| compound | symmetry | system | theory | remark | result |
|---|---|---|---|---|---|
| tetragonal ZrO2 | - | interstitial Ar atom (Ar(i)) | r2SCAN with HSE06 band edges | further charges may be stable | emission width at 300 K (hole capture at charge -1) 0.46 eV |
| wurtz-kesterite Li2ZnSnSe4 | - | Sn-site vacancy (VSn) | r2SCAN with HSE06 band edges | - | emission width at 300 K (electron capture at charge +1) 0.44 eV |
| CaLaAgTe3 | P2_1/m | Zr dopant on a La site (ZrLa) | r2SCAN+rVV10 with HSE06 band edges | - | emission width at 300 K (hole capture at charge 0) 0.26 eV |
| 3C-SiC | F-43m | Mo dopant on a Si site (MoSi) | DD-RSH-CAM | - | emission width at 300 K (hole capture at charge 0) 0.42 eV |